First-principles data

Formula & Space group & Functional & Remark & Result \\
\hline
MoIr₃Pt₂ & C2/m & DFT-HSE06 & - & cell volume (Z = 2) 173.7 Å³ \\
LaMgGa₂ & Pnma & DFT-r2SCAN & - & volume of the conventional unit cell (32 atoms) 749.8 Å³ \\
L12 Mn₃Pt & Pm3̄m & DFT-PBEsol & - & unit cell volume (4 atoms) 46.36 Å³ \\
YSc₂AuO & P4/mmm & DFT-r2SCAN & - & unit cell volume (Z = 1) 89.70 Å³ \\
WCo3 & I4/mmm & DFT-r2SCAN & doubtful & unit cell volume (16 atoms) 182.9 Å³ \\
LaCoN3 & C2/m & DFT-r2SCAN & - & volume of the unit cell 314.2 Å³; number of atoms in the cell 20 \\
RuRh₃Al₄ & P4/mmm & HISS & - & volume of the conventional unit cell (8 atoms) 103.5 Å³ \\
HfTiO4 & R-3m & SevenNet-0 (machine-learned potential) & - & volume of the unit cell (hexagonal axes, 18 atoms) 182.4 Å³ \\
CdHgTe₂ & P3m1 & Stillinger-Weber (force field) & - & unit cell volume 135.4 Å³; number of formula units Z 1 \\
InAl3PBi3 & Pmm2 & PET-OMAD-S (machine-learned potential) & - & cell volume V 237.1 Å³; number of formula units Z 1 \\
UMoC₂ & Pnma & PET-OMat-S (machine-learned potential) & - & conventional cell volume (Z = 4) 200.0 Å³ \\
Mn15Si26 & I-42d & revPBE+D3 & - & volume of the conventional unit cell (Z = 4) 1865 Å³ \\
Ag₅In₂ & Cccm & DFT-PBEsol & - & unit cell volume 519.4 Å³; number of atoms in the cell 28 \\
HfTi₃N₄ & R3̄m & GFN1-xTB (tight binding) & - & cell volume V (hexagonal axes) 226.2 Å³; number of formula units Z 3 \\
TaNbO₅ & Cm & AM05 & - & unit cell volume (14 atoms) 241.3 Å³ \\
La2Au2In & P4/mbm & r2SCAN+rVV10 & - & cell volume 262.8 Å³; number of atoms in the cell 10 \\
CaLaY2In4 & R-3m & DFT-r2SCAN & - & volume of the conventional unit cell (hexagonal axes, 24 atoms) 675.1 Å³ \\
MnNbTe₄ & P2/m & r2SCAN+rVV10 & - & unit cell volume 166.1 Å³; number of atoms in the cell 6 \\
ScFeGe2 & Pbam & DFT-r2SCAN & - & volume of the conventional unit cell (48 atoms) 753.6 Å³ \\
TiTa₂Nb₂ & C2/m & DFT-r2SCAN & - & cell volume V (10 atoms) 178.5 Å³ \\
SrGeS₃ & Pm3̄m & DFT-PBEsol & - & cell volume 107.4 Å³; number of formula units Z 1 \\
InSn₇ & P4̄3m & DFT-r2SCAN & - & unit cell volume 282.7 Å³; number of formula units Z 1 \\
PdPtNi3GeSi3 & Pm & DFT-r2SCAN & - & cell volume V (Z = 1) 116.9 Å³ \\
MoWVReTe₈ & Cm & rev-vdW-DF2 & - & cell volume (Z = 2) 603.5 Å³; volume per atom 25.15 Å³ \\